First-principles data

At the r2SCAN+U level, EuVSi2O7 (C2, no. 5) shows an electrons per atom (filled shells, Si 3p) of 0.9, a band centre from the Fermi level (filled shells, Si 3p) of -6.09 eV, an electrons per atom (filled shells, O 2p) of 5.1 and a band centre from the Fermi level (filled shells, O 2p) of -4.47 eV.
According to DFT-r2SCAN, B2 LuCd has an electrons per atom (filled shells, Lu 5d) of 2.5, a band centre from the Fermi level (filled shells, Lu 5d) of -1.94 eV, an electrons per atom (filled shells, Lu 4f) of 14, a band centre from the Fermi level (filled shells, Lu 4f) of -5.59 eV, an electrons per atom (filled shells, Cd 4d) of 9.9 and a band centre from the Fermi level (filled shells, Cd 4d) of -9.08 eV.
According to r2SCAN+U+rVV10, NiC4O4·4H2O (C2/c, no. 15) has an electrons per atom (filled shells, Ni 3d) of 8.2, a band centre from the valence band top (filled shells, Ni 3d) of -2.93 eV, an electrons per atom (filled shells, H 1s) of 0.4, a band centre from the valence band top (filled shells, H 1s) of -8.07 eV, an electrons per atom (filled shells, C 2p) of 2.2 and a band centre from the valence band top (filled shells, C 2p) of -6.28 eV.
According to DFT-r2SCAN, Cs2KGa3F12 (R-3m, no. 166) has an electrons per atom (filled shells, Cs 5p) of 5.9, a band centre from the valence band top (filled shells, Cs 5p) of -4.03 eV, an electrons per atom (filled shells, K 3p) of 6.0, a band centre from the valence band top (filled shells, K 3p) of -8.80 eV, an electrons per atom (filled shells, Ga 4s) of 0.4 and a band centre from the valence band top (filled shells, Ga 4s) of -4.99 eV.